Computed values

| Compound | Symmetry | Theory | Energy below which phonons contribute half of the electrical resistivity at 77 K [meV] |
|---|---|---|---|
| Sr₂Pd₂In | C2/c | r²SCAN | 9.8 |